First-principles data

| crystal | symmetry | method | result |
|---|---|---|---|
| Ag1 In1 Zr4 | Cmmm | r2SCAN meta-GGA | nearest-neighbour bond length d(Ag–In) 3.09 angstrom; closest Zr–Zr contact distance 3.09 angstrom |
| Ca1 F14 H2 Sb2 | P2_1/c | r2SCAN meta-GGA | nearest-neighbour bond length d(H–F) 0.96 angstrom; nearest-neighbour bond length d(Sb–F) 1.86 angstrom; nearest-neighbour bond length d(Ca–F) 2.30 angstrom |
| K2TaF8 | P-1 | r2SCAN meta-GGA | nearest-neighbour bond length d(Ta–F) 1.90 angstrom; closest F–F contact distance 1.98 angstrom; nearest-neighbour bond length d(K–F) 2.60 angstrom |
| Pt4 Ru1 | R-3m | r2SCAN meta-GGA | nearest-neighbour bond length d(Ru–Pt) 2.68 angstrom; closest Pt–Pt contact distance 2.76 angstrom |
| Nb1 Se4 Ti1 | P2/m | r2SCAN+rVV10 | nearest-neighbour bond length d(Ti–Se) 2.56 angstrom; nearest-neighbour bond length d(Nb–Se) 2.59 angstrom |
| Ge1 La8 S4 Se3 | R-3m | r2SCAN+rVV10 | nearest-neighbour bond length d(La–S) 2.94 angstrom; nearest-neighbour bond length d(La–Ge) 3.01 angstrom; nearest-neighbour bond length d(La–Se) 3.06 angstrom |
| Ir1 Ni1 Pt1 Rh1 | P4mm | r2SCAN meta-GGA | nearest-neighbour bond length d(Ni–Ir) 2.57 angstrom; nearest-neighbour bond length d(Ni–Pt) 2.62 angstrom; nearest-neighbour bond length d(Rh–Ir) 2.66 angstrom |
| Mn1 Rh1 Ru1 Ta1 | F-43m | r2SCAN meta-GGA | nearest-neighbour bond length d(Mn–Ru) 2.68 angstrom; nearest-neighbour bond length d(Ta–Rh) 2.68 angstrom |
| Mg1 P4 Ru6 | P-6m2 | r2SCAN meta-GGA | nearest-neighbour bond length d(Ru–P) 2.30 angstrom; nearest-neighbour bond length d(Mg–P) 2.85 angstrom |
| La1 Li1 O12 P4 | C2/c | r2SCAN meta-GGA | nearest-neighbour bond length d(P–O) 1.49 angstrom; nearest-neighbour bond length d(Li–O) 1.94 angstrom; nearest-neighbour bond length d(La–O) 2.43 angstrom |
| C4 Cu1 Sc6 | Cmcm | r2SCAN meta-GGA | nearest-neighbour bond length d(Sc–C) 2.18 angstrom; nearest-neighbour bond length d(Sc–Cu) 2.73 angstrom |
| Be13 Pa1 | Fm-3c | r2SCAN meta-GGA | closest Be–Be contact distance 2.14 angstrom; nearest-neighbour bond length d(Pa–Be) 3.00 angstrom |